crystal & space group & theory & remark & result \\
\hline
MnMoS4 & P-6m2 & r2SCAN+rVV10 shifted to the HSE06 gap & - & calculated absorption onset relative to the band gap 0.63 eV; direct absorption edge (α = 10 μm⁻¹) 1.95 eV; α at 589 nm (direct transitions only) 15 per μm; η$_{max}$ of an ideal 0.5 μm thick solar cell (direct transitions only) 16.1 % \\
K2NaOCl & Amm2 & r2SCAN+rVV10 shifted to the HSE06 gap & - & calculated absorption onset relative to the band gap 0.04 eV; direct absorption edge (α = 10 μm⁻¹) 5.44 eV; α at 589 nm (direct transitions only) 0.00 per μm; η$_{max}$ of an ideal 0.5 μm thick solar cell (direct transitions only) 7.1 % \\
SrCd$_2$P$_2$ & P$\bar{3}$m1 & r2SCAN shifted to the HSE06 gap & - & calculated absorption onset relative to the band gap 0.07 eV; direct absorption edge (α = 10 μm⁻¹) 2.44 eV; α at 589 nm (direct transitions only) 6.3 per μm; η$_{max}$ of an ideal 0.5 μm thick solar cell (direct transitions only) 29.5 % \\
C$_{18}$H$_{10}$O$_3$S$_3$ & P$\bar{1}$ & r2SCAN+rVV10 shifted to the HSE06 gap & - & calculated absorption onset relative to the band gap 0.10 eV; direct absorption edge (α = 10 μm⁻¹) 2.10 eV; η$_{max}$ of an ideal 0.5 μm thick solar cell (direct transitions only) 21.2 % \\
GdSF & P4/nmm & r2SCAN shifted to the HSE06 gap & - & calculated absorption onset relative to the band gap 0.50 eV; direct absorption edge (α = 10 μm⁻¹) 3.48 eV; α at 589 nm (direct transitions only) 0.00 per μm; η$_{max}$ of an ideal 0.5 μm thick solar cell (direct transitions only) 8.4 % \\
Rb4Y3UTe8 & R-3m & r2SCAN+rVV10 shifted to the HSE06 gap & - & calculated absorption onset relative to the band gap 0.02 eV; direct absorption edge (α = 10 μm⁻¹) 3.51 eV; α at 589 nm (direct transitions only) 2.3 per μm; η$_{max}$ of an ideal 0.5 μm thick solar cell (direct transitions only) 28.2 % \\
Li4Fe2WTeO12 & P1 & r2SCAN+U shifted to the HSE06 gap & - & calculated absorption onset relative to the band gap 0.15 eV; direct absorption edge (α = 10 μm⁻¹) 1.92 eV; α at 589 nm (direct transitions only) 17 per μm; η$_{max}$ of an ideal 0.5 μm thick solar cell (direct transitions only) 27.7 % \\
RbGaHfSe$_3$ & P2$_1$/m & r2SCAN+rVV10 shifted to the HSE06 gap & - & calculated absorption onset relative to the band gap 0.42 eV; direct absorption edge (α = 10 μm⁻¹) 2.09 eV; η$_{max}$ of an ideal 0.5 μm thick solar cell (direct transitions only) 10.3 % \\
Pb$_2$PoI$_2$ & R$\bar{3}$m & r2SCAN shifted to the HSE06 gap + SOC & - & calculated absorption onset relative to the band gap 0.07 eV; direct absorption edge (α = 10 μm⁻¹) 1.48 eV; α at 589 nm (direct transitions only) 46 per μm; η$_{max}$ of an ideal 0.5 μm thick solar cell (direct transitions only) 18.1 % \\
Tl$_4$CePm$_3$S$_8$ & R$\bar{3}$m & r2SCAN+rVV10 shifted to the HSE06 gap & 4f levels left out & calculated absorption onset relative to the band gap 1.83 eV; direct absorption edge (α = 10 μm⁻¹) 4.70 eV; α at 589 nm (direct transitions only) 0.00 per μm; η$_{max}$ of an ideal 0.5 μm thick solar cell (direct transitions only) 5.5 % \\
SnGe2Si & I-42d & r2SCAN shifted to the HSE06 gap & - & calculated absorption onset relative to the band gap 0.24 eV; direct absorption edge (α = 10 μm⁻¹) 2.03 eV; α at 589 nm (direct transitions only) 17 per μm; η$_{max}$ of an ideal 0.5 μm thick solar cell (direct transitions only) 24.2 % \\
TlAtBr2 & R-3m & r2SCAN+rVV10 shifted to the HSE06 gap & - & calculated absorption onset relative to the band gap 0.42 eV; direct absorption edge (α = 10 μm⁻¹) 3.10 eV; α at 589 nm (direct transitions only) 0.00 per μm; η$_{max}$ of an ideal 0.5 μm thick solar cell (direct transitions only) 8.8 % \\